1. BeZn3Se2S2 (Cmm2): PBEsol cell volume V 309.1 Å³, number of formula units Z 2
2. As2Te3 (#1): rev-vdW-DF2 cell volume V 292.9 Å³, number of formula units Z 2, volume per atom 29.29 Å³
3. HfGaGe (#74): SG4 (remark: doubtful: it relaxed to a cell whose proportions differ from the given one's by over 8%) cell volume V 204.9 Å³, number of atoms in the cell 12
4. CdZnSi2P4 (I-4): HSE06 cell volume V 322.4 Å³, number of atoms in the cell 16, volume per atom 20.15 Å³
5. BaAu2S2 (#141): r2SCAN cell volume V 541.6 Å³, number of formula units Z 4
6. Cs2HgSn (#152): r2SCAN cell volume V (12 atoms) 587.9 Å³, volume per atom 48.99 Å³
7. Ga6InAlN8 (#111): PET-OMAD-S (machine-learned potential) cell volume V 187.7 Å³, number of atoms in the cell 16, volume per atom 11.73 Å³
8. Zr3Ru2Au (#123): r2SCAN cell volume V 109.3 Å³, number of formula units Z 1
9. HoPd5Ge (#123): r2SCAN cell volume V 118.0 Å³, number of formula units Z 1, volume per atom 16.85 Å³
10. Zr2Se3Te (#8): LDA cell volume V 302.5 Å³, number of formula units Z 2
11. Ta4Nb4Cr12CoNi3 (#12): PBEsol cell volume V (48 atoms) 631.7 Å³, volume per atom 13.16 Å³
12. Ag3Ga4 (C2/m): r2SCAN cell volume V (Z = 2) 251.2 Å³
13. Ba2Gd7Sb5Te4 (#139): r2SCAN cell volume V (36 atoms) 1197 Å³
14. InGaAlP3 (Imm2): revPBE cell volume V (12 atoms) 277.4 Å³, volume per atom 23.11 Å³
15. SmNi2Si3 (#191): PET-OMat-S (machine-learned potential) cell volume V (6 atoms) 87.06 Å³, volume per atom 14.51 Å³
16. VPtSe4 (#10): vdW-DF-cx cell volume V (6 atoms) 125.7 Å³
17. NaSnH (P21/m): r2SCAN cell volume V 129.2 Å³, number of atoms in the cell 6
18. C7H6ClNO (#14): r2SCAN+rVV10 cell volume V 655.4 Å³, number of atoms in the cell 64, volume per atom 10.24 Å³
19. LaYCrO6 (#2): r2SCAN cell volume V 486.4 Å³, number of formula units Z 4
20. V2Cl5F (#43): r2SCAN cell volume V 1463 Å³, number of formula units Z 8
21. V2F5 (C2/c): r2SCAN+rVV10 cell volume V 340.5 Å³, number of formula units Z 4
22. Rb2CuP3S9 (#1): r2SCAN cell volume V (Z = 1) 424.1 Å³
23. Si2CGe (P3m1): GFN1-xTB (tight binding) cell volume V (Z = 2) 132.5 Å³, volume per atom 16.56 Å³
24. AgCl2 (C2/m): r2SCAN+rVV10 cell volume V (Z = 2) 143.5 Å³, volume per atom 23.92 Å³
25. In4Al2NAs5 (#156): PBEsol cell volume V 288.9 Å³, number of formula units Z 1
26. SrCu2SiAs (I4mm): r2SCAN+rVV10 cell volume V (10 atoms) 176.5 Å³
27. h-BN (#194): r2SCAN+rVV10 cell volume V (4 atoms) 35.55 Å³
28. zincblende GaP: AFQMC cell volume V 160.9 Å³, number of formula units Z 4
29. SiGe (#187): WC cell volume V 171.3 Å³, number of formula units Z 4, volume per atom 21.41 Å³
30. HfRuN2 (P-6m2): PET-MAD-S 1.6 (machine-learned potential) cell volume V 42.73 Å³, number of atoms in the cell 4
31. ZrCoH3 (#63): PBE cell volume V 158.6 Å³, number of formula units Z 4, volume per atom 7.930 Å³
32. PtAgSn2 (#164): r2SCAN cell volume V 87.12 Å³, number of formula units Z 1